1. C4MoReW2(101) surface (space group #25): learned potential, on a structure that it relaxed and DFT didn't nitrogen adsorption energy predicted by a machine-learning interatomic potential on a structure optimised by the potential rather than by DFT -0.62 eV